{"formula": "monoclinic Sc2W3N6", "sg": "#8", "xc": "r2SCAN", "conventional cell volume [Å³]": 240.0, "number of formula units Z": 2, "volume per atom [Å³]": 10.91}